Simulation summary

Compound	Space group	System	Functional	Remark	Result
trirutile-type Bi₂MgO₆	-	substitutional tin on the bismuth site (Sn_Bi)	HSE06 hybrid DFT	further charges may be stable	(0/1-) charge transition level above the VBM 0.64 eV; (0/1-) charge transition level below the CBM 0.40 eV
V₂FeIr	No. 49	-	r2SCAN meta-GGA	-	total magnetic moment per atom 0.64 Bohr magnetons per atom
ordered Hf₀.₅Ti₀.₅Mo	No. 123	-	PBEsol+DMFT	-	maximum long-time d-shell magnetic moment in the paramagnetic phase 0.220 Bohr magnetons; largest unscreened (instantaneous) d-shell local moment 1.796 Bohr magnetons; quasi-particle mass in units of the bare band mass 1.144
AuHfO3	Pmmm	-	r2SCAN meta-GGA	-	total magnetic moment per atom 0.00 Bohr magnetons per atom
Ir₂In₃	No. 71	-	r2SCAN meta-GGA	-	imaginary part of the interband dielectric function at 0.5 eV 32; imaginary part of the interband dielectric function at 0.75 eV 60; imaginary part of the interband dielectric function at 1 eV 29; imaginary part of the interband dielectric function at 1.25 eV 20; imaginary part of the interband dielectric function at 1.5 eV 17; imaginary part of the interband dielectric function at 2 eV 9.8
Mg₃TeSe₂	No. 9	p-type conduction	r²SCAN + SOC	-	maximum PF/τ at room temperature 9.4 ×10¹⁰ W/(m K² s); maximum PF/τ at 600 K 17 ×10¹⁰ W/(m K² s); maximum PF/τ at 900 K 20 ×10¹⁰ W/(m K² s)
CdHg₄S₂Se₃	No. 160	-	r²SCAN+rVV10	-	V/N 27.5 Å³ per atom
TiAs₂O₇	No. 14	-	r2SCAN meta-GGA	-	bulk modulus B0 31 GPa
YAgSi	No. 194	-	HSE06 hybrid DFT	-	electronic density of states near the Fermi level (within about 0.2 eV) 0.211 states/eV per atom; GH 53.10 GPa; Young's modulus (Voigt–Reuss–Hill average) 133.1 GPa; elastic stiffness constant C11 187.2 GPa; elastic stiffness constant C12 73.36 GPa; elastic stiffness constant C13 52.09 GPa
Zn₃Ti₂O₇	No. 36	(401) face	r2SCAN meta-GGA	-	surface formation energy 1.21 J/m2
BaCaSnSb₂	No. 36	-	r²SCAN+rVV10	without LO-TO splitting	ω_max(Γ) 187 cm-1
BaCaIrGa	No. 160	neutral gallium antisite on the iridium site (Ga_Ir), 28-atom host supercell	r2SCAN meta-GGA	-	electronic density of states near the Fermi level (within about 0.4 eV) 0.748 states/eV per atom
HfTa₂Co₉	No. 166	-	r²SCAN + SOC	-	net spin magnetization 1.01 T
MnPt₅Ge	No. 123	-	r2SCAN meta-GGA	-	bare intraband plasma frequency ħω_p 5.33 eV; minimum principal-axis bare plasma energy ħω_p,min 4.96 eV; lowest volume plasmon energy Ep 23.08 eV; LSPR quality factor −ε′/ε″ (λ = 633 nm) 0.04; opaque-surface solar absorptance α_sol 38 %; luminous transmittance T_lum for a 10 nm thin film 16 %
PdPtSi₂	No. 99	-	GGA-PBEsol	-	ΔEf -0.64 eV/atom
Cd₂SiO₄	No. 121	-	DFT-LDA	-	V/N 14.7 Å³ per atom
Tl₂AgICl₆	No. 12	-	r²SCAN+rVV10	-	3p orbital population per Cl atom (occupied states) 5.4; chlorine 3p band centre (filled states only, valence band top at zero) -2.83 eV
CsTm₂Cu₃Se₅	No. 63	-	r2SCAN meta-GGA	-	DOS effective mass md* of the conduction band 0.80 m₀; NC (300 K) 1.8e+19 cm^-3; gap to the next-higher conduction band 0.00 eV; hole mass 1.1 m₀; hole density-of-states effective mass 1.2 m₀; effective density of states for holes at room temperature 3.4e+19 cm^-3
LaScSi	No. 139	-	r2SCAN meta-GGA	-	electronic density of states near the Fermi level (within about 0.2 eV) 1.163 states/eV per atom; GH 27.86 GPa; Young's modulus (Voigt–Reuss–Hill average) 72.92 GPa; elastic stiffness constant C11 108.6 GPa; elastic stiffness constant C12 41.62 GPa; elastic stiffness constant C13 36.19 GPa
LaGaWO₆	No. 14	-	r2SCAN meta-GGA	-	density ρ 7.30 g/cm^3; E_compound − E_competing phases 35 meV/atom; cohesive energy Ec 6.27 eV/atom
Ag₃SF	No. 146	-	r2SCAN meta-GGA	-	powder SHG coefficient 22.2 pm/V; largest second-harmonic generation d coefficient for all-parallel polarisations 33.7 pm/V; Miller's rule coefficient Δ 0.134 pm/V
MnTaO₄	No. 2	-	HSE06 hybrid DFT	-	high-frequency dielectric constant ε∞ 5.10; refractive index 2.26; optical birefringence 0.321; reflectivity below the band gap 0.149; electronic dipole polarizability 9.14 Å³ per formula unit
Cs2Ag2USe4	C2/m	-	r²SCAN+rVV10 shifted to the HSE06 gap	-	calculated excess of the optical onset over the energy gap 0.48 eV; energy at which direct absorption first reaches 10 per micrometre 2.76 eV; direct optical absorption coefficient α at λ = 589 nm 0.097 per μm; ideal solar cell efficiency for a 0.5 μm thick absorber with direct absorption only 11.1 %
Co2GeF8	P-1	-	HSE06 hybrid DFT	-	high-frequency dielectric constant ε∞ 2.30; refractive index 1.52; optical birefringence 0.019; reflectivity below the band gap 0.042; electronic dipole polarizability 9.16 Å³ per formula unit